Simulation summary

Compound & Symmetry & Theory & Conventional cell volume [Å³] & Number of formula units Z & Volume per atom [Å³] \\
\hline
TaZrSc2N5 & Cm & r2SCAN & 223.9 & 2 & 12.44 \\